Calculated properties

## cubic ZrRh3(111)/trigonal Sb2Te(0001) stack
r²SCAN+rVV10 results
W_sep: 2.41 J/m2
shortest distance across the interface: 2.56 Å
contact potential difference Φ(ZrRh3) − Φ(Sb2Te): 0.11 eV